Calculated properties

When Cs2RbBi3Te2SSe3 in P1 is calculated with DFT-HSE06 (remark: doubtful: it includes the strain energy of another functional's geometry), the mixing energy relative to Cs₃Bi₃Te₂SSe₃ and Rb₃Bi₃Te₂SSe₃ in the Cm structure is 2.082 meV atom⁻¹.